Computed values

BaAg2SnAs in I4mm by r2SCAN+rVV10 => real part of the dielectric constant at a wavelength of 633 nm 2.4, dielectric loss factor ε″ at 633 nm wavelength 13
4H-SiC in P63mc by r2SCAN meta-GGA => B0 228 GPa; vs experiment: bulk modulus 220 GPa (4H, 300 K)
Sr3Cu2Si3 in Amm2 by r2SCAN meta-GGA => calculated VBM–CBM gap 0.00 eV
NH4PbCl3 in R3 by r2SCAN meta-GGA => ab-plane effective electron mass 0.75 m₀, me* along c 0.39 m₀